Within r²SCAN with HSE06 band edges, a C_O center in ilmenite-type CuVO₃ [R-3] is found to have a (2−/1−) level relative to the valence band maximum of 0.99 eV and a (2−/1−) level's depth below the conduction band minimum of 0.47 eV.
SrMnO4 [P21/c] was studied in r²SCAN+U, where its electron DOS effective mass equals 7.1 m_0, its effective density of states in the conduction band at 300 K equals 4.7e+20 cm⁻³, its CB1–CB2 separation within the CBM spin channel equals 0.00 eV, its absolute energy difference between the majority- and minority-spin conduction band edges equals 1.00 eV, its effective mass of holes equals 3.6 m_0 and its valence-band density-of-states effective mass equals 4.1 m_0.
delafossite copper indium oxide ([0001] axis strained by +1%, remaining dimensions unchanged) was studied in HSE06, where its theoretical band gap equals 1.6 eV.
Within r2SCAN, Sr3Pd2Pt7 [R-3m] is found to have a bulk modulus B0 of 143 GPa.
Within r²SCAN+U shifted to the HSE06 gap, SrCoRuO₆ [P312] is found to have a theoretical absorption onset relative to the band gap of 0.38 eV, a threshold energy for direct absorption of 10 per micrometer of 1.55 eV, an α at 589 nm (direct transitions only) of 27 per μm and a η_max of an ideal 0.5 μm thick solar cell (direct transitions only) of 21.9 %.
Within r²SCAN+rVV10, TlGeON [Pca21] is found to have an effective mass of electrons of 0.51 m_0.
Within r2SCAN, Pd₁₂CuAu₆ [R-3] is found to have an unsigned on-site spin magnetic moment (Pd, w/ SOC) of 0.14 μB and a total spin magnetic moment with spin-orbit coupling of 1.65 μB per formula unit.
Ba₆AuAs₂ [C2/m] was studied in r²SCAN+rVV10, where its theoretical SOC-corrected band gap equals 0.00 eV.
AgTa(PO₄)₂ [C2/m] was studied in r2SCAN, where its energy above the convex hull equals 13 meV/atom, its cohesive energy per atom equals 5.70 eV atom⁻¹, its crystal density equals 4.37 g cm⁻³ and its energy of formation including the spin-orbit interaction equals -2.336 eV atom⁻¹.
CaRh2Ge2 [I4/mmm] was studied in r²SCAN-L, where its density of states within about 0.2 eV of the Fermi energy equals 0.315 states/eV per atom.
Within DD-r²SCANH, MgCd3Se4 [P-43m] (on the lattice of MgCd3S4) is found to have a theoretical minimum vertical band gap of 2.954 eV.
Within r²SCAN+rVV10, Fm-3m Al(111) on P-3m1 CaCd2As2(0001) (remark: this method failed a lab check: work of separation) is found to have a work per unit area to separate the interface into two free surfaces of 0.927 J/m2.
Within CHGNet 0.3.0+D3(BJ) (machine-learned potential), Rb₄HClBr₂ [P2/m] (uniaxial strain ε = -3% along [001]) (remark: without LO-TO splitting) is found to have a highest-frequency Γ mode without LO–TO splitting of 515 cm^-1.
Within r²SCAN+rVV10, schafarzikite-type zinc antimonite is found to have a bulk modulus B0 of 59 GPa.
Within PBEsol, Si₄C₃Ge [P-43m] (under 3 GPa pressure) (remark: metallic, and in good metals electrons carry most of the heat; the lattice part leaves out scattering by electrons, so may be too high) is found to have a lowest optical phonon frequency at Γ (imaginary shown as negative) of 195.8 cm^-1, a κl,avg (300 K) of 73.72 W m⁻¹ K⁻¹ and an isotropic average of the lattice thermal conductivity tensor at 300 K in the absence of isotopic disorder of 86.72 W m⁻¹ K⁻¹.
BaMgZn2 [R3m] (+1% uniaxial strain along [0001]) was studied in r²SCAN+SOC, where its density of states within about 0.2 eV of the Fermi energy equals 0.700 states/eV per atom, its Fermi-surface average of vF equals 4.164 10⁵ m/s, its ΔE vs. the undeformed cell equals 0.437 meV/atom and its longitudinal stress in uniaxial tension (+) or compression (−) equals 0.463 GPa.
CoNiRh₁₄ [Amm2] was studied in r2SCAN, where its Bader partial charge averaged over Co sites equals 0.48 e, its Bader partial charge averaged over Ni sites equals 0.21 e and its Bader partial charge averaged over Rh sites equals -0.05 e.
Within SCAN, BaRhZn₂ [R3m] (constrained to the BaRhCu₂ lattice) is found to have a density of states within about 0.2 eV of the Fermi energy of 0.449 states/eV per atom and a Fermi-surface average of vF of 4.434 10⁵ m/s.
Within r2SCAN, Mg₅NiPt₄ [P4/mmm] is found to have a density of states at the Fermi level with spin-orbit coupling of 0.23 per eV per atom and an E_coh with spin-orbit coupling of 4.08 eV atom⁻¹.
Within B1WC, Mg₂CdZnO₄ [R3m] is found to have a theoretical band gap of 2.9 eV.
monoclinic palladium diselenide was studied in r²SCAN+SOC (remark: The undoped crystal's own electrons and holes change the coefficient by 10 μV/K or more up to 10¹⁹ per cm³ at 300 K, up to 10²⁰ at 600 K and up to 10²¹ at 900 K, and the second set's often at heavier doping and lower temperature too. Those values, of which some even have their sign reversed, hang on the gap, and on giving electrons and holes the same relaxation time. r2SCAN usually makes a gap too narrow. HSE06 gives these bands a gap of 0.71 eV), where its Seebeck coefficient α (undoped, direction of maximum σ, T = 300 K) equals -259 uV/K, its Seebeck coefficient α (undoped, direction of maximum σ, T = 600 K) equals -153 uV/K, its Seebeck coefficient α (undoped, direction of maximum σ, T = 900 K) equals -118 uV/K, its 300 K undoped thermopower along the axis of second-highest σ equals -23 uV/K, its 600 K undoped thermopower along the axis of second-highest σ equals 15 uV/K and its 900 K undoped thermopower along the axis of second-highest σ equals 20 uV/K.
Within r²SCAN+rVV10 with HSE06 band edges, a Te_Bi center in BiSb₇Te₁₂ [C2/m] (remark: further charges may be stable) is found to have a ZPL (h⁺ capture at q = -1) of 0.27 eV, a dFC (hole capture, initial charge state -1) of 0.12 eV, an avg. phonon energy (h⁺ capture at q = -1) of 12 meV, a Huang–Rhys factor S (lower bound, hole capture, q = -1) of 9.7 and a classical NMP hole-capture barrier (initial charge state -1) of 0.05 eV.
Zn₃Mn₃O₈(001) [C2/m] (top layer Zn, then O) was studied in r2SCAN, where its workfunction equals 5.2 eV.
Within r²SCAN+U, Sr3Mn2O6 [I4/mmm] is found to have a stiffness coefficient c11 of 254 GPa, a stiffness coefficient c12 of 105 GPa, a stiffness coefficient c13 of 62.7 GPa, a stiffness coefficient c33 of 200 GPa, a stiffness coefficient c44 of 68.3 GPa and a stiffness coefficient c66 of 105 GPa.
Within r²SCAN shifted to the HSE06 gap, Mg₂ScNbN₄ [P2/m] is found to have an index of refraction at 589 nm along a principal axis tilted 30° from a of 2.97, a 589 nm refractive index for polarization 10° off the c-axis of 3.33 and a refractive index nb at 589 nm of 3.40.
Within HSE06, ZrSnO₄ [C2/c] is found to have a theoretical band gap of 5.1 eV.
Within r²SCAN+rVV10, Rb₂LiAmBr₆ [Fm-3m] is found to have an americium site moment of 5.82 μB.
Within r²SCAN+rVV10, PdTe₄ [Pmna] is found to have a magnetic moment of 0.0 μB/atom.
Within r²SCAN with HSE06 band edges, a Tm-on-K substitution in K2TiO3 [Cmcm] (remark: further charges may be stable) is found to have an unpaired electron count excluding 4f shells at charge +2 of 0.00 and an unpaired electron count excluding 4f shells at charge +1 of 1.
Within r2SCAN, a Ge_C center (next to 4 Si) in HfWSi₂C₄ [P3m1] (1 in every 16 substituted) is found to have an a-axis length of 3.282 Å, a c of 11.02 Å, an average bond length at the dopant site (4 nearest neighbors) of 2.262 Å and a volumetric strain based on volume per atom of 4.682 %.
a film of CaS (100) [Fm-3m] on AlGaAs₂ (001) [P-4m2] [zincblende (100)] was studied in r²SCAN+rVV10, where its work per unit area to separate the interface into two free surfaces equals 0.775 J/m2, its shortest film–substrate distance equals 2.50 Å and its interface dipole barrier equals -1.48 eV.
Ba₂V₂Se₅ [P-1] was studied in r2SCAN (remark: the magnetic order is undecided), where its magnetic moment equals 0.0 μB/atom.